Computed values

At the r2SCAN level, Rb6Al3H4F11 in Pmmm shows a unit cell volume of 863.0 Å³ and a number of atoms in the cell of 48.
According to r2SCAN, rhombohedral BaSnSb$_{2}$S$_{6}$ in R$\bar{3}$ has a unit cell volume (hexagonal axes) of 817.2 Å³ and a number of formula units Z of 3.
At the MACE-MPA-0 (machine-learned potential) level, β′-AgZn in Pm-3m shows a unit cell volume (Z = 1) of 32.18 Å³.
At the r²SCAN+rVV10 level, tetragonal CaSnSe$_{2}$ in P4/nmm shows a unit cell volume (Z = 2) of 212.2 Å³ and a volume per atom of 26.53 Å³.
At the PET-MAD-S 1.6 (machine-learned potential) level, tetragonal NbAgGe$_{2}$ in P4/nmm shows a unit cell volume of 134.8 Å³ and a number of formula units Z of 2.
At the r2SCAN level, monoclinic Ti$_{6}$Mn$_{6}$Fe$_{3}$Ga$_{2}$Si in C2/m shows a unit cell volume of 507.6 Å³ and a number of atoms in the cell of 36.
According to PBEsol, trigonal NiCu in P3m1 has a unit cell volume (Z = 2) of 43.31 Å³.
According to MACE-MPA-0 (machine-learned potential), monoclinic CoPtCu$_{2}$ in P2/m has a unit cell volume of 51.42 Å³, a number of atoms in the cell of 4 and a volume per atom of 12.85 Å³.
At the vdW-DF3-opt2 level, Heusler Pd$_{2}$ZrSn shows a unit cell volume of 285.8 Å³ and a number of atoms in the cell of 16.
At the r2SCAN level, rhombohedral ZrTiW$_{2}$N$_{5}$ in R3m shows a unit cell volume (hexagonal axes) of 274.9 Å³ and a number of formula units Z of 3.
According to r²SCAN+rVV10, triclinic C$_{15}$H$_{26}$Br$_{2}$N$_{2}$Zn in P1 has a unit cell volume of 406.2 Å³ and a number of atoms in the cell of 46.
At the r²SCANh level, Zn2Sn2SbAs3 in C2 shows a unit cell volume of 425.6 Å³ and a number of formula units Z of 2.
According to r²SCANh, Zn11GeMo12O48 in C2 has a unit cell volume (Z = 2) of 1547 Å³.
At the optB88-vdW level, TaNbN2 in Imm2 shows a unit cell volume of 87.97 Å³, a number of atoms in the cell of 8 and a volume per atom of 11.00 Å³.
At the r2SCAN level, Ba2LaF8 in Immm shows a unit cell volume (Z = 2) of 339.0 Å³.
According to LDA, tetragonal HgMg$_{3}$S$_{4}$ in P$\bar{4}$m2 has a unit cell volume of 180.1 Å³, a number of formula units Z of 1 and a volume per atom of 22.51 Å³.
At the PBEsol level, monoclinic InGaV$_{2}$O$_{8}$ in C2/m shows a unit cell volume of 300.5 Å³, a number of atoms in the cell of 24 and a volume per atom of 12.52 Å³.
According to r2SCAN, orthorhombic ScZnAl in Immm has a unit cell volume of 212.8 Å³, a number of formula units Z of 4 and a volume per atom of 17.73 Å³.
According to r²SCAN+U, trigonal Rb$_{2}$U(PO$_{4}$)$_{2}$ in P$\bar{3}$ has a unit cell volume of 240.1 Å³, a number of atoms in the cell of 13 and a volume per atom of 18.47 Å³.
At the r2SCAN level, triclinic Hf$_{2}$Zr$_{2}$RuRh$_{3}$ in P1 shows a unit cell volume (16 atoms) of 283.4 Å³ and a volume per atom of 17.71 Å³.
According to PET-MAD-S 1.6 (machine-learned potential), tetragonal Tl$_{2}$SnPbI$_{6}$ in P4/mmm has a unit cell volume of 476.7 Å³ and a number of atoms in the cell of 10.
At the GFN1-xTB (tight binding) level, hexagonal TiS in P$\bar{6}$m2 shows a unit cell volume (Z = 1) of 31.44 Å³.
According to r2SCAN, monoclinic YScIn$_{2}$N$_{4}$ in Cm has a unit cell volume (Z = 2) of 206.2 Å³.
According to SevenNet-0 (machine-learned potential), tetragonal Tl$_{2}$CdPbS$_{4}$ in P4$_{2}$/mcm has a unit cell volume of 416.3 Å³ and a number of atoms in the cell of 16.
At the PBEsol level, Sc2GaAlN4 in P3m1 shows a unit cell volume of 100.2 Å³ and a number of formula units Z of 1.
According to r²SCAN+rVV10, orthorhombic Ti$_{4}$Mo$_{3}$Pt in Pmmm has a unit cell volume (Z = 1) of 123.6 Å³.
According to r2SCAN, orthorhombic TlNiPaS$_{3}$ in Cmcm has a unit cell volume of 554.4 Å³ and a number of atoms in the cell of 24.
At the PBEsol level, tetragonal BaLa$_{2}$ZnTe$_{5}$ in I4/mcm shows a unit cell volume of 1145 Å³ and a number of formula units Z of 4.
At the r²SCAN-L level, tetragonal ScPtAu$_{2}$ in P4/mmm shows a unit cell volume of 70.51 Å³ and a number of formula units Z of 1.
At the PBE level, monoclinic BaTi$_{2}$O$_{5}$ in C2/m shows a unit cell volume of 626.8 Å³ and a number of formula units Z of 6.
At the r²SCAN+rVV10 level, tetragonal Al$_{2}$TeSe$_{2}$ in I4$_{1}$md shows a unit cell volume (20 atoms) of 564.0 Å³.
According to PBEsol, hexagonal V$_{2}$GaN in P6$_{3}$/mmc has a unit cell volume (8 atoms) of 91.85 Å³ and a volume per atom of 11.48 Å³.